DFT results

At the r2SCAN+rVV10 level, Sr5P4 (Cmce) shows a P–P nearest-neighbor distance of 2.31 angstrom and a first-neighbor distance r(Sr–P) of 3.03 angstrom.
According to r2SCAN+rVV10, Sc5HfSb6 (C2/m) has a first-neighbor distance r(Hf–Sb) of 2.90 angstrom and a first-neighbor distance r(Sc–Sb) of 2.92 angstrom.
At the r2SCAN level, TiRh3Zn2 (P4/mmm) shows a first-neighbor distance r(Rh–Zn) of 2.58 angstrom and a first-neighbor distance r(Ti–Rh) of 2.61 angstrom.
At the r2SCAN level, Y2Ni3PdSi4 (P-4m2) shows a first-neighbor distance r(Ni–Si) of 2.30 angstrom, a first-neighbor distance r(Pd–Si) of 2.40 angstrom and a first-neighbor distance r(Y–Si) of 3.03 angstrom.